Simulation summary

r2SCAN+rVV10 predicts that rhombohedral YGdAs2 [R-3m, #166] has a formation energy of -1.8 eV per atom.
r2SCAN predicts that rhombohedral ordered Sc0.5Al0.5N [R3m, #160] (-2% isotropic strain within the (11-20) plane) has a volume of 12 Å³ per atom.
r2SCAN gives hexagonal AlZn2Mg3Y3 [P-62m, #189] a colour CIELAB (L*) of 84, a colour CIELAB (a*) of -1, a colour CIELAB (b*) of 4 and a colour CIELAB (C*) of 5.
HSE06 with spin–orbit coupling predicts that electrons in RbClO4 [Pnma] has a Seebeck coefficient at 300 K (doping 1e+18 per cm³) of -414 μV/K, a Seebeck coefficient at 300 K (doping 1e+19 per cm³) of -223 μV/K and a Seebeck coefficient at 300 K (doping 1e+20 per cm³) of -72 μV/K.
PBEsol+DMFT predicts that tetragonal In5RhSc [P4/mmm, #123] has a largest lasting moment of a d shell in the paramagnet of 0.017 μB and a largest instantaneous moment of a d shell of 1.112 μB.
r2SCAN predicts that Ti3NbRu4 [Pmmm] has a unscreened plasma energy of free electrons of 4.43 eV, a least unscreened plasma energy over polarisations of 3.88 eV, a lowest plasmon of 10.79 eV, a sunlight absorbed by an opaque piece of 43 %, a daylight through a 10 nm film of 11 % and a width of hyperbolic range of 0.00 eV.
r2SCANh predicts that CaLaMgTaO6 [P21] has a formation energy of -3.4 eV per atom.
HSE06 gives tetragonal TiCo2Si2 [I4/mmm, #139] a calculated band gap of 0.0 eV.